Computed values

Calculations on SnAlCuSe4 in #82 with r²SCAN+rVV10 yield a net magnetization of 0.00 μB/atom.
With r²SCAN+U, we obtain for LiVO5P in #2 a net magnetization of 0.00 μB/atom.